Crystal & Space group & Case & Method & Remark & Result \\
\hline
LaSbS$_2$Br$_2$ & No. 14 & Zr$_{La}$ center, 4e site (0.38, 0.62, 0.26) & r2SCAN+rVV10 with HSE06 band edges & - & zero-phonon line (ZPL) for hole capture at q = 0 2.13 eV; d$_{FC}$ (hole capture, initial charge state 0) 0.40 eV; avg. phonon energy (h⁺ capture at q = 0) 25 meV; Huang–Rhys factor (lower bound) for hole capture in the 0 charge state 15.8; classical hole capture barrier (q = 0) 1.89 eV; photoluminescence peak energy for radiative recombination of a valence-band hole with the defect in charge state 0 1.73 eV \\
amorphous Zn69In31 oxide & - & - & r2SCAN+rVV10 & a learned potential made the glass; this method failed its lab check; its conductivities tend to be low & vibrational thermal conductivity at 100 K in the Allen–Feldman model 0.478 W/m-K; vibrational thermal conductivity at 150 K in the Allen–Feldman model 0.613 W/m-K; vibrational thermal conductivity at 200 K in the Allen–Feldman model 0.703 W/m-K; vibrational thermal conductivity at 250 K in the Allen–Feldman model 0.763 W/m-K; vibrational thermal conductivity at 400 K in the Allen–Feldman model 0.853 W/m-K; vibrational thermal conductivity at 500 K in the Allen–Feldman model 0.879 W/m-K \\
AgCuB$_2$S$_4$ & No. 82 & - & r2SCAN+D4 & - & computed bandgap energy 2.14 eV \\
RhRuCaB$_2$ & No. 119 & - & r2SCAN meta-GGA & - & bulk resistivity times mean free path along the axis where the product is largest 36.7 ×10⁻¹⁶ Ω m² \\
TiSi2 on AlAs(001) & - & - & r2SCAN with HSE06 band edges & this method failed a lab check: a barrier's change between two contacts on one III–V crystal; this method failed a lab check: a barrier's change between two nitrides or other such compounds on Si or Ge & Φ$_{Bn}$ 0.76 eV; Φ$_{Bp}$ 1.23 eV \\
GdZnIn & P63/mmc & - & r2SCAN meta-GGA & - & size of the Zn NMR quadrupolar coupling C$_Q$ 15.2 MHz; highest NQR transition frequency for Zn 4.57 MHz; EFG tensor eigenvalue V$_{zz}$ for In 10.6 ×10²¹ V/m²; η of the EFG at In 0.00; size of the In NMR quadrupolar coupling C$_Q$ 198 MHz; highest NQR transition frequency for In 33.0 MHz \\
baddeleyite (zirconium dioxide) & - & (Al$_{Zr}$–F$_{i}$) defect complex & PBE0 & Al_Zr–F_i can rearrange into a lower defect; F_i can rearrange into a lower defect & binding energy ((Al$_{Zr}$-F$_{i}$)′′ from Al$_{Zr}$′ + F$_{i}$′, positive means attraction) 0.14 eV \\
NiCo$_3$ & No. 44 & - & r2SCAN meta-GGA & - & V/N 10.6 Å3/atom \\
monoclinic HfO2 & P21/c & La on Hf's site next to interstitial Li & HSE06 hybrid DFT & some electrons of La_Hf–Li_i(-2) may be the host's own; shallow levels aren't counted & q$_{min}$ (most negative stable charge) -2 e \\
HoSb & Fm-3m & - & HSE06 hybrid DFT & 4f levels left out & computed bandgap energy 0.00 eV \\
molybdenum disulphide & No. 194 & neutral v$_{S}$ center & HSE06+D3 & - & net moment change per monovacancy (ΔM$_{vac}$) 0.00 μB \\
Be$_8$Na$_6$O$_{11}$ & No. 2 & hole-type charge carriers & r2SCAN with spin–orbit coupling & - & Seebeck coefficient α for a doping density of 1e+18/cm³ at 600 K 795 μV K⁻¹; Seebeck coefficient α for a doping density of 1e+19/cm³ at 600 K 596 μV K⁻¹; Seebeck coefficient α for a doping density of 1e+20/cm³ at 600 K 398 μV K⁻¹; Seebeck coefficient α for a doping density of 1e+21/cm³ at 600 K 200 μV K⁻¹ \\
AgSbOS & No. 4 & - & HSE06 hybrid DFT & - & computed smallest valence-to-conduction band separation at the same k-point 1.98 eV; computed band-gap energy (incl. SOC) 1.39 eV; computed spin-orbit-corrected direct band-gap energy 1.95 eV \\
PdZn$_{15}$Te$_{15}$ (1 2 1) & No. 25 & - & r2SCAN meta-GGA & - & surface energy γ 0.42 J/m² \\
Mo2CoAl9 & P1 & neutral Al vacancy (site 2 of 5), 36-atom cell, from the pure elements & DFT (PBEsol) & - & E$_f$ 1.92 eV \\
NiHfScSi$_2$ & No. 12 & - & r2SCAN meta-GGA & - & bulk modulus B 150 GPa \\